## rhombohedral CGeSi₈ (space group R3m)
DFT-PBEsol results
cell volume V (hexagonal axes): 548.6 Å³
number of atoms in the cell: 30
volume per atom: 18.29 Å³

## AgScPbO4 (space group I-4)
WC results
remark: doubtful: it relaxed to a cell whose proportions differ from the given one's by over 8%
cell volume V: 254.7 Å³
number of atoms in the cell: 14